Calculated properties

CdMg2S3 (space group P3m1)
functional: MACE-MPA-0 (machine-learned potential)
unit cell volume (6 atoms): 145.3 Å³
volume per atom: 24.22 Å³

La2TiO5 (space group Cmcm)
functional: DFT-r2SCAN
cell volume: 527.4 Å³
number of formula units Z: 4

BaCdSn (space group P63/mmc)
functional: r²SCAN+SOC
unit cell volume (Z = 2): 206.4 Å³
volume per atom: 34.39 Å³

PdBi (space group P63/mmc)
functional: vdW-DF-cx
volume of the unit cell: 89.03 Å³
number of atoms in the cell: 4
volume per atom: 22.26 Å³

CsCl (space group P63/mmc)
functional: MS2
unit cell volume: 210.3 Å³
number of formula units Z: 2

A-type Lu2O3 (space group P-3m1)
functional: DFT-PBE
unit-cell volume: 65.12 Å³
number of formula units Z: 1

CsSnAlF6 (space group P1)
functional: PET-MAD-S 1.6+D3(BJ) (machine-learned potential)
unit cell volume (Z = 1): 153.8 Å³
volume per atom: 17.09 Å³

PtPdGeSi (space group Pmn21)
functional: DFT-PBEsol
unit cell volume (8 atoms): 123.1 Å³

Ge2Sn4Se5Te (space group P3m1)
functional: DFT-PBEsol
unit-cell volume (12 atoms): 306.3 Å³

Ga2AlP3 (space group I-4m2)
functional: PET-OMat-S+D3(BJ) (machine-learned potential)
unit cell volume (12 atoms): 242.4 Å³

CsAuSe (space group Cmcm)
functional: DFT-r2SCAN
unit cell volume: 442.7 Å³
number of atoms in the cell: 12

V2Ru3Zn (space group P4/mmm)
functional: DFT-HSE06
volume of the conventional unit cell: 79.69 Å³
number of formula units Z: 1

CuZn3O3 (space group Pm)
functional: DFT-r2SCAN
unit-cell volume (Z = 10): 828.8 Å³

AuSBr (space group P-1)
functional: r²SCAN+D3(BJ)
volume of the unit cell (Z = 2): 150.9 Å³

Bi3S3O2 (space group I4/mmm)
functional: rVV10
unit-cell volume: 690.4 Å³
number of formula units Z: 4

Cu2WCl6 (space group P21/c)
functional: DFT-r2SCAN
volume of the unit cell: 406.4 Å³
number of atoms in the cell: 18
volume per atom: 22.58 Å³

PrCrO3 (space group R-3c)
functional: SCAN+rVV10
unit cell volume (hexagonal axes): 342.3 Å³
number of formula units Z: 6

Au2SbS2 (space group C2/m)
functional: DFT-r2SCAN
volume of the conventional unit cell: 509.0 Å³
number of atoms in the cell: 20
volume per atom: 25.45 Å³

CS2 (space group P42/mnm)
functional: rVV10
volume of the unit cell: 154.9 Å³
number of atoms in the cell: 6

InBi (space group P4/nmm)
functional: HSEsol
volume of the conventional unit cell (4 atoms): 117.5 Å³

Ca2SnSe3 (space group Immm)
functional: PET-OMAD-S (machine-learned potential)
cell volume V (Z = 2): 310.6 Å³
volume per atom: 25.88 Å³

LuY2Cu (space group P4/mmm)
functional: DFT-PBEsol
volume of the unit cell (Z = 1): 99.10 Å³

AgCuI2 (space group P3m1)
functional: DFT-PBEsol
unit cell volume: 119.8 Å³
number of formula units Z: 1

Ag3Fe2O5 (space group C2/m)
functional: r²SCAN+U
volume of the conventional unit cell (Z = 4): 513.2 Å³
volume per atom: 12.83 Å³

KNbWO6 (space group F-43m)
functional: r²SCANh
unit-cell volume (36 atoms): 470.5 Å³

D023 HfAl3
functional: revPBE
unit cell volume: 279.4 Å³
number of atoms in the cell: 16

TiGe2O6 (space group C2)
functional: DFT-PBE
unit cell volume (18 atoms): 289.8 Å³
volume per atom: 16.10 Å³

Ag2HgGeSe2S2 (space group Pc)
functional: DFT-r2SCAN
cell volume V (16 atoms): 397.3 Å³

FeNiF6 (space group R-3)
functional: SevenNet-l3i5 (machine-learned potential)
unit-cell volume (hexagonal axes, Z = 3): 306.0 Å³

NaLiSnS3 (space group Cc)
functional: DFT-r2SCAN
unit cell volume (24 atoms): 576.2 Å³

double perovskite NaBa2OsO6
functional: DFT-HSE06
cell volume V: 569.2 Å³
number of formula units Z: 4

ScAu3 (space group Pmmn)
functional: TM
cell volume V (Z = 2): 140.7 Å³
volume per atom: 17.59 Å³